First-principles data

r2SCAN+rVV10 gives the rhombohedral LiRhO$_2$(0001)/cubic Si(110) interface a work of separation W$_{sep}$ of 1.14 J m-2, a smallest cross-interface atomic separation of 1.62 angstrom and an interface dipole of -3.24 eV.
r2SCAN+rVV10 predicts that the TiSi$_2$(010) (Cmcm)/hexagonal ZnO(10$\bar{1}$0) interface (remark: this method failed a lab check: work of separation) has a work of separation W$_{sep}$ of 2.07 J m-2.
r2SCAN+rVV10 gives the cubic La$_2$Hf$_2$O$_7$(110)/cubic ThO$_2$(110) interface a work of separation W$_{sep}$ of 1.65 J m-2, a smallest cross-interface atomic separation of 2.08 angstrom and an interface dipole of 0.64 eV.
r2SCAN+rVV10 gives the orthorhombic MgGeN$_2$(010)/cubic Si(110) interface a work of separation W$_{sep}$ of 2.74 J m-2, a smallest cross-interface atomic separation of 1.76 angstrom and an interface dipole of -1.19 eV.
r2SCAN+rVV10 gives the hexagonal MoP(10$\bar{1}$0)/tetragonal MoO$_2$(001) interface, fit 4 a work of separation W$_{sep}$ of 1.88 J m-2, a smallest cross-interface atomic separation of 1.62 angstrom and a contact potential difference Φ(MoP) − Φ(MoO$_2$) of 1.01 eV.
r2SCAN+rVV10 predicts that the tetragonal Nb$_3$Si$_2$(110)/tetragonal TiAlN$_2$(001) [rock salt (100)] interface has a work of separation W$_{sep}$ of 2.94 J m-2, a smallest cross-interface atomic separation of 2.27 angstrom and a contact potential difference Φ(Nb$_3$Si$_2$) − Φ(TiAlN$_2$) of 2.89 eV.
r2SCAN+rVV10 gives Cu(111) on top of Ti-ended Ti$_2$GaC(0001) a work of separation W$_{sep}$ of 4.21 J m-2, a W$_{adh}$ (upper limit 2 × metal surface energy) of 3.71 J m-2, a contact angle θ of 0 degrees and an equilibrium interface separation d$_{eq}$ of 2.24 angstrom.
r2SCAN+rVV10 gives the tetragonal WSi$_2$(110)/cubic ZnSe(110) interface (remark: this method failed a lab check: work of separation) a work of separation W$_{sep}$ of 1.08 J m-2.
r2SCAN+rVV10 predicts that the anti-Ruddlesden-Popper Na$_4$OI$_2$(001)/orthorhombic La$_4$O$_4$Se$_3$(110) interface has a work of separation W$_{sep}$ of 0.45 J m-2, a smallest cross-interface atomic separation of 2.25 angstrom and an interface dipole of -0.08 eV.
r2SCAN+rVV10 predicts that the hexagonal Ti(0001)/tetragonal ZrS(001) interface has a work of separation W$_{sep}$ of 2.95 J m-2, a smallest cross-interface atomic separation of 2.44 angstrom and a contact potential difference Φ(Ti) − Φ(ZrS) of 1.21 eV.
r2SCAN+rVV10 predicts that Fm-3m CaS(100) on P4/nmm LaOF(001) has a work of separation W$_{sep}$ of 1.42 J m-2, a smallest cross-interface atomic separation of 2.19 angstrom and an interface dipole of -1.29 eV.
r2SCAN+rVV10 predicts that the tetragonal CdSiAs$_2$(110)/tetragonal AlGaAs$_2$(100) [zincblende (110)] interface has an ideal work of separation of 1.66 J m-2, a min. cross-interface atomic distance of 2.40 angstrom and an interface dipole of -0.05 eV.